First-principles data

Calculations on C16H16N2O3S in No. 2 with r2SCAN+rVV10 yield a shortest H–N bond length of 1.02 angstrom, a shortest C–H bond length of 1.08 angstrom, a shortest C–O bond length of 1.23 angstrom, a shortest C–N bond length of 1.33 angstrom, a nearest-neighbour spacing d(C–C) of 1.38 angstrom and a shortest C–S bond length of 1.68 angstrom.